Computed values

With B3LYP, we obtain for CdHg3MgSe5 (space group Imm2) (at 3 GPa) a theoretical lowest direct band-gap energy E_dir of 1.073 eV and a median energy of optical transitions of 5.327 eV.